Pb2UO2(PO4)2 (P-1); DFT-r2SCAN; c_V(298 K): 0.304 J/(g K)
Na₄Zr₂Si₃O₁₂ (R3̄c, rhombohedral); DFT-r2SCAN; c_V(298 K): 0.691 J/(g K)
Cd₃BeTe₄ (P4̄3m, cubic); r²SCAN+rVV10; c_V(298 K): 0.221 J/(g K)
KDy₂Cl₇ (P2₁/c, monoclinic); r²SCAN+rVV10; c_V(298 K): 0.385 J/(g K)
CaMgSe₂ (R3̄m, rhombohedral); DFT-r2SCAN; c_V(298 K): 0.426 J/(g K)
Cu₂HgSiS₄ (I4̄2m, tetragonal); DFT-r2SCAN; c_V(298 K): 0.366 J/(g K)
Mg2CoF6 (R3); r²SCAN+U; c_V(298 K): 0.833 J/(g K)
monoclinic BiMnO₃ (C2/c, monoclinic); r²SCAN+U; c_V(298 K): 0.327 J/(g K)